{"formula": "GaPuO4(OH)2", "sg": "P-1", "xc": "r2SCAN meta-GGA", "Pu-site μ_spin magnitude (incl. SOC) [Bohr magnetons]": 0.94}
{"formula": "TaMoS₄ (tantalum molybdenum sulfide)", "sg": "Cmm2", "xc": "r2SCAN+rVV10", "Mo-site μ_spin magnitude (incl. SOC) [Bohr magnetons]": 0.24}
{"formula": "MgHf2Zr2", "sg": "Cmcm", "xc": "r2SCAN meta-GGA", "Zr-site μ_spin magnitude (incl. SOC) [Bohr magnetons]": 0.19, "net spin magnetisation including spin-orbit coupling [μB per formula unit]": 0.62}
{"formula": "RbTl₂U₃S₈ (rubidium thallium uranium sulfide)", "sg": "R3m", "xc": "r2SCAN+rVV10", "U-site μ_spin magnitude (incl. SOC) [Bohr magnetons]": 1.54, "net spin magnetisation including spin-orbit coupling [μB per formula unit]": 4.65}
{"formula": "Cd3NpO6", "sg": "R-3", "xc": "r2SCAN+U", "Np-site μ_spin magnitude (incl. SOC) [Bohr magnetons]": 1.00}
{"formula": "Zr₂CoPt intermetallic", "sg": "Pmc2₁", "xc": "r2SCAN meta-GGA", "Co-site μ_spin magnitude (incl. SOC) [Bohr magnetons]": 0.92}
{"formula": "BaAgPuSe₃ (barium silver plutonium selenide)", "sg": "Cmcm", "xc": "r2SCAN+rVV10", "Pu-site μ_spin magnitude (incl. SOC) [Bohr magnetons]": 4.67, "net spin magnetisation including spin-orbit coupling [μB per formula unit]": 4.86}
{"formula": "Co₂NiIrAl₄ intermetallic", "sg": "R-3m", "xc": "r2SCAN meta-GGA", "Co-site μ_spin magnitude (incl. SOC) [Bohr magnetons]": 1.17, "Ni-site μ_spin magnitude (incl. SOC) [Bohr magnetons]": 0.16}
{"formula": "VPdAu intermetallic", "sg": "C2/c", "xc": "r2SCAN meta-GGA", "V-site μ_spin magnitude (incl. SOC) [Bohr magnetons]": 1.92}
{"formula": "RaLaCuO2(BO3)", "sg": "P4bm", "xc": "r2SCAN+U", "Cu-site μ_spin magnitude (incl. SOC) [Bohr magnetons]": 0.59}
{"formula": "Cs2KUCl6", "sg": "Fm-3m", "xc": "r2SCAN+U", "U-site μ_spin magnitude (incl. SOC) [Bohr magnetons]": 2.60, "net spin magnetisation including spin-orbit coupling [μB per formula unit]": 2.90}
{"formula": "TlCu₂SnF₈ (thallium copper tin fluoride)", "sg": "P-1", "xc": "r2SCAN meta-GGA", "Cu-site μ_spin magnitude (incl. SOC) [Bohr magnetons]": 0.42, "net spin magnetisation including spin-orbit coupling [μB per formula unit]": 1.00}
{"formula": "V2CoPt2", "sg": "C2/m", "xc": "r2SCAN meta-GGA", "V-site μ_spin magnitude (incl. SOC) [Bohr magnetons]": 1.10, "Co-site μ_spin magnitude (incl. SOC) [Bohr magnetons]": 1.66}
{"formula": "Na2PaNpTe4", "sg": "P2/m", "xc": "r2SCAN+rVV10", "Pa-site μ_spin magnitude (incl. SOC) [Bohr magnetons]": 1.31, "Np-site μ_spin magnitude (incl. SOC) [Bohr magnetons]": 3.77}
{"formula": "NaPbPdF₆ (sodium lead palladium fluoride)", "sg": "P4₂nm", "xc": "r2SCAN meta-GGA", "Pd-site μ_spin magnitude (incl. SOC) [Bohr magnetons]": 0.63, "net spin magnetisation including spin-orbit coupling [μB per formula unit]": 1.00}
{"formula": "Ni₃Pt₄Zn intermetallic", "sg": "I4/mmm", "xc": "r2SCAN meta-GGA", "Pt-site μ_spin magnitude (incl. SOC) [Bohr magnetons]": 0.27, "net spin magnetisation including spin-orbit coupling [μB per formula unit]": 3.62}